{"formula": "Y-Pd-Zn compound YPd2Zn", "sg": "Fm-3m, #225", "xc": "BLYP", "unit cell volume [Å³]": 306.5, "number of atoms in the cell": 16}
{"formula": "SrCu2Te2", "sg": "I4/mmm", "xc": "HSE12s+SOC", "cell volume V [Å³]": 249.8, "number of atoms in the cell": 10, "volume per atom [Å³]": 24.98}
{"formula": "Sc-Pd-Al compound Sc5Pd2Al4", "sg": "Pbam, #55", "xc": "r2SCAN", "unit cell volume (22 atoms) [Å³]": 414.7, "volume per atom [Å³]": 18.85}
{"formula": "magnesium zinc oxide (MgZnO2)", "sg": "Cmmm, #65", "xc": "PBE", "unit cell volume [Å³]": 205.3, "number of formula units Z": 4}
{"formula": "KLi2I3", "sg": "P-4m2", "xc": "r2SCAN+rVV10", "volume of the conventional unit cell [Å³]": 204.0, "number of atoms in the cell": 6}
{"formula": "lead tin telluride (PbSnTe2)", "sg": "P21/m, #11", "xc": "r2SCAN+rVV10", "volume of the unit cell [Å³]": 265.6, "number of formula units Z": 2}
{"formula": "magnesium chromium boride (Mg2CrB6)", "sg": "Pbam, #55", "xc": "r2SCAN", "volume of the unit cell (Z = 4) [Å³]": 331.2}
{"formula": "Au-In-Bi compound Au3InBi2", "sg": "I4/mmm, #139", "xc": "PBEsol", "cell volume (Z = 2) [Å³]": 289.6}
{"formula": "Al", "sg": "Fm-3m", "xc": "PBEsol", "unit cell volume [Å³]": 64.99, "number of atoms in the cell": 4, "volume per atom [Å³]": 16.25}
{"formula": "Nb15Ru", "sg": "Pm-3m", "xc": "r2SCAN", "unit cell volume [Å³]": 282.6, "number of atoms in the cell": 16}
{"formula": "Zr-Ni-In compound ZrNiIn", "sg": "Pmma, #51", "xc": "r2SCAN", "unit cell volume [Å³]": 321.1, "number of atoms in the cell": 18, "volume per atom [Å³]": 17.84}
{"formula": "Ti10SiGe", "sg": "C2/m, #12", "xc": "r2SCAN", "volume of the unit cell [Å³]": 390.6, "number of atoms in the cell": 24}
{"formula": "Cd2Mg2Cs4As3P", "sg": "Fmm2, #42", "xc": "LDA", "unit cell volume [Å³]": 1351, "number of formula units Z": 4}
{"formula": "tin germanide (SnGe)", "sg": "Pmma, #51", "xc": "PBE+D3(BJ)", "unit cell volume [Å³]": 117.1, "number of formula units Z": 2, "volume per atom [Å³]": 29.28}
{"formula": "CuAu-ordered CuGaS2", "sg": "P-4m2", "xc": "r2SCAN", "remark": "doubtful: two programs disagree under PBEsol", "conventional cell volume [Å³]": 74.23, "number of atoms in the cell": 4, "volume per atom [Å³]": 18.56}
{"formula": "TaNbO5", "sg": "I4mm", "xc": "PBE", "volume of the conventional unit cell [Å³]": 267.5, "number of atoms in the cell": 14, "volume per atom [Å³]": 19.11}